Calculated properties

crystal & space group & case & theory & remark & result \\
\hline
Hf$_{4}$InGaC$_{2}$ & P$\bar{6}$m2 & - & GGA-PBEsol & - & bulk modulus B 144 GPa \\
NpAl2 & Fd-3m & (100) surface, ending in 2 Al over Np and, on the other side, ending in Np over 2 Al & r²SCAN & - & mean surface excess energy per unit area 1.68 J m-2; average tensile surface stress (τ$_{11}$ + τ$_{22}$)/2 0.9 N/m \\
CdHgZn$_{2}$Te$_{4}$ & Pm & +2.4% (001) biaxial strain, out-of-plane dimension fixed & GLLB-SC & - & hole effective mass (harmonic mean over directions) 0.132 m_0 \\
Sr$_{2}$PaP$_{3}$ & C2/m & - & r2SCAN+rVV10 & - & E_above_hull 0.0 meV/atom; E$_{coh}$ per atom 5.01 eV atom⁻¹; crystal density 5.19 g cm⁻³; formation energy with SOC -1.457 eV atom⁻¹ \\
Sc$_{3}$Zn$_{2}$In$_{3}$ & P$\bar{6}$2m & - & r²SCAN & - & ε$_{2}$^inter(0.5 eV) 50; ε$_{2}$^inter(0.75 eV) 34; ε$_{2}$^inter(1 eV) 35; ε$_{2}$^inter(1.25 eV) 31; ε$_{2}$^inter(1.5 eV) 24; ε$_{2}$^inter(2 eV) 19 \\
BaBeGeO$_{4}$ & Cm & - & GGA-PBEsol & - & hole effective mass (harmonic mean over directions) 2.154 m_0 \\
Hf4S5Se3 & P3m1 & Nb substituting for Hf (site 2 of 4), 1 in 12 & rVV10 & - & ΔE$_{sub}$ 2.02 eV \\
Rb$_{2}$Pb(SeO$_{4}$)$_{2}$ (01$\bar{1}$2) & R$\bar{3}$m & O-terminated, with Rb beneath & r²SCAN & - & γ$_{surf}$ 0.32 J m-2 \\
La3Mo4O16F & P-1 & - & r²SCAN & - & ω$_{LO}$,max 991 cm^-1 \\
Sr$_{3}$Ir$_{2}$In$_{3}$ & Cmcm & - & r²SCAN & - & 4d-projected local density of states at the Fermi level per eV per strontium atom 0.48; 5d-projected local density of states at the Fermi level per eV per iridium atom 0.65; 5s-projected local density of states at the Fermi level per eV per indium atom 0.045; 5p-projected local density of states at the Fermi level per eV per indium atom 0.71 \\
Cd$_{2}$HgSnS$_{4}$ & Pmm2 & - & GGA-PBEsol & doubtful & average ε$_{∞}$ 8.072; polarization-averaged long-wavelength refractive index 2.841 \\
Ta$_{2}$Zr$_{2}$In$_{2}$AlGa & P4mm & periodic 2/2 multilayer & GGA-PBEsol & - & atomic volume 18.6 Å³/atom \\
Ba2In7Ge & P-4m2 & - & r²SCAN & - & crystal density 6.44 g cm⁻³ \\
MgHgSn$_{2}$P$_{4}$ & I$\bar{4}$ & - & GGA-PBEsol & - & lowest zone-center optical phonon frequency (negative if imaginary) 50.12 cm^-1 \\
LuPt$_{2}$Si$_{2}$ & I4/mmm & - & r²SCAN & - & product of resistivity and electron mean free path along the least favourable axis 12.6 ×10⁻¹⁶ Ω m² \\
MgHg$_{3}$S$_{4}$ & P$\bar{4}$3m & n-type carriers & HSE06+SOC & - & thermopower S with 1e+18 carriers/cm³ at 600 K -334 μV/K; thermopower S with 1e+19 carriers/cm³ at 600 K -155 μV/K; thermopower S with 1e+20 carriers/cm³ at 600 K -49 μV/K \\
Sc$_{2}$AlN & C2/c & - & r²SCAN & - & product of resistivity and electron mean free path along the least favourable axis 103 ×10⁻¹⁶ Ω m² \\
zinc-blende MgSe & F-43m & Se vacancy & r2SCAN+rVV10 with HSE06 band edges & - & zero-phonon transition energy for hole capture by the q = +1 defect 1.92 eV; relaxation energy E$_{rel}$ (hole capture, initial charge +1) 1.19 eV; mean phonon energy of the q → q + 1 hole-capture transition with q = +1 23 meV; S (Huang–Rhys, lower bound) for h⁺ capture at q = +1 51.0; classical barrier ΔE$_{b}$ for non-radiative hole capture in the +1 charge state 0.11 eV; vertical emission energy for radiative hole capture by the +1 state 0.73 eV \\
CsLi$_{2}$Cl$_{3}$ & Pbcn & - & r2SCAN+rVV10 & - & rms vibrational amplitude of cesium along a single axis at T = 298 K 0.175 Å; rms vibrational amplitude of lithium along a single axis at T = 298 K 0.160 Å; rms vibrational amplitude of chlorine along a single axis at T = 298 K 0.170 Å \\
RbZnScF$_{6}$ & Imma & - & r²SCAN & - & first-neighbor distance r(Zn–F) 1.95 Å; first-neighbor distance r(Sc–F) 2.00 Å; first-neighbor distance r(Rb–F) 2.83 Å \\
melt-quenched amorphous Al$_{25.3}$Mg$_{18.3}$O$_{56.3}$ & - & - & r2SCAN with HSE06's shift & a learned potential made the glass & theoretical Tauc bandgap E$_{g}$ 4.926 eV; n(633 nm) 1.675 \\
La$_{3}$In contact on CdS(0001) & - & - & r²SCAN & - & interfacial energy σ -3.54 J m-2 \\
P63mc MoN(11-20) on C2/c Nb2O5(100) & - & - & r2SCAN+rVV10 & this method failed a lab check: work of separation & W$_{sep}$ 2.47 J m-2 \\
Tb6CoTe2 & Pmc21 & no spin & r2SCAN+rVV10 & - & ΔH$_{f}$ -0.77 eV atom⁻¹ \\
Cu$_{4}$AuBi & F$\bar{4}$3m & - & r²SCAN & - & lightness in the CIE L*a*b* color space 84; CIE a* 1; CIELAB b* 4; CIELAB chroma C* 4 \\
LaRhPtGa$_{2}$ & P4/nmm & - & r²SCAN & - & Bader partial charge averaged over La sites 1.66 e; Bader partial charge averaged over Rh sites -0.85 e; Bader partial charge averaged over Pt sites -1.52 e; Bader partial charge averaged over Ga sites 0.36 e \\
CaY$_{2}$Rh$_{2}$ & P4/mbm & - & r²SCAN & - & spectral extent of optical hyperbolicity 0.00 eV; mean ε2 over 800–2500 nm (interband only, no Drude term) 38 \\
SrNiRuO$_{6}$ (021) & C2 & O-terminated, with 2 O beneath, from the bulk band edges & r2SCAN+U & - & E$_{vac}$ − E$_{VBM}$ 6.54 eV \\
YAsS$_{3}$ & Ama2 & - & r²SCAN & - & powder d$_{eff}$ 10.1 pm/V; largest nonlinear optical coefficient d with fundamental and second harmonic polarised in the same direction 14.0 pm/V; Miller's delta 0.091 pm/V \\
Cd$_{2}$Zn$_{2}$Te$_{3}$Se & C2 & zinc vacancy & the study of a defect in DD-RSH-CAM (with r2SCAN+rVV10's lattice and size correction) & - & depth of the defect donor level below the conduction band edge (DD-RSH-CAM functional) 1.78 eV; defect acceptor level above the VBM (DD-RSH-CAM) 0.57 eV; deepest defect level from the nearest band edge (DD-RSH-CAM) 0.80 eV \\
Sc$_{3}$Zr$_{3}$RuBi$_{2}$ & P$\bar{6}$2m & - & r²SCAN & - & atomic volume 22.4 Å³/atom \\
melt-quenched amorphous TiO$_{2}$ & - & lead at the titanium position, arithmetic mean over sites & HSE06 & this method missed its lab check; a learned potential made the glass & vertical charge transition level above the VBM, charge +1 to 0 2.23 eV; vertical trap depth below the conduction band edge for q = +1 → 0 2.02 eV; vertical charge transition level above the VBM, charge 0 to -1 3.98 eV; vertical trap depth below the conduction band edge for q = 0 → -1 0.26 eV; vertical charge transition level above the VBM, charge -1 to 0 1.41 eV; vertical trap depth below the conduction band edge for q = -1 → 0 2.83 eV \\